Task: estimate the DFT-r2SCAN result for the 155Gd Mössbauer parameters of Gd$_2$O$_5$PtSr (space group P4/mbm, No. 127).
Answer: isomer shift against a source in SmPd3 (Gd) 0.54 mm/s, quadrupole coupling (Gd) 3.85 mm/s, field gradient Vzz (Gd) 8.74 ×10²¹ V/m² and field gradient's asymmetry (Gd) 0.42